Calculated properties

Task: estimate the r²SCAN+D3(BJ) result for AlZn2CuS4 (I-42m).
Answer: static dielectric constant 8.2

Q: What does r²SCAN+U and HSE06 give for sodium cobalt phosphate (P2_1/c)?
A: The static dielectric constant is 5.2.

Task: estimate the r²SCAN result for β-silver bismuth selenide.
Answer: static dielectric constant 83.6

Task: estimate the r²SCAN result for La4O2TeS3 (Cm).
Answer: static dielectric constant 24.4

Task: estimate the r²SCAN result for AgRbCs2F4 (Immm).
Answer: static dielectric constant 7.7

Task: estimate the r²SCAN result for YLaO2Se (P2_1/m).
Answer: static dielectric constant 16.5

Task: estimate the r²SCAN result for barium metatantalate (P-31m).
Answer: static dielectric constant 15.4
In experiments on BaTa2O6 (phase not stated), the static permittivity is 22 (film, sputtered).

Q: What does r²SCAN+D3(BJ) give for pyrochlore lanthanum hafnium oxide?
A: The static dielectric constant is 25.7.
Experimentally, La2Hf2O7 (pyrochlore, Fd-3m) has a static permittivity of 22 (298 K, approximate, 25 nm epitaxial film on Si(001), high frequency, C-V accumulation capacitance).

Q: What does r²SCAN give for two-layer pseudowollastonite (calcium metasilicate)?
A: The static dielectric constant is 9.2.
When it is measured, the static permittivity is 6.82 (α, ceramic, microwave frequency).

Q: What does r²SCAN+D3(BJ) give for Zn2HgBeS4 (I-42m)?
A: The static dielectric constant is 10.4.

Task: estimate the r²SCAN result for corundum-type In2O3 (R-3c) (-0.75% biaxial strain in the (11-20) plane).
Answer: static dielectric constant 11.9

Q: What does r²SCAN and r²SCAN+rVV10 give for GaAlS3 (Cmc21)?
A: The static dielectric constant is 9.5.